DFT results

Ag₂Sr₅O₈ (space group I4/mmm, No. 139) by DFT-r2SCAN -> conventional cell volume (Z = 2) 449.4 Å³, volume per atom 14.98 Å³